First-principles data

We ran PBEsol+U+V on NaMnAs (P4/nmm, tetragonal) (element: Mn) and found that its average linear-response Hubbard U is 5.40 eV, its metal–ligand Hubbard ⟨V⟩ (LR) is 0.26 eV and its PBEsol+U+V d-orbital weight at the VBM is 23 %. When Rb2CuNiF6 (C2) (element: Cu) is calculated with PBEsol+U+V, the average linear-response Hubbard U is 8.65 eV, the metal–ligand Hubbard ⟨V⟩ (LR) is 1.05 eV and the PBEsol+U+V d-orbital weight at the VBM is 23 %. When orthorhombic bismuth chromite (element: Cr) is calculated with PBEsol+U+V, the average linear-response Hubbard U is 6.46 eV, the metal–ligand Hubbard ⟨V⟩ (LR) is 1.01 eV and the PBEsol+U+V d-orbital weight at the VBM is 8 %.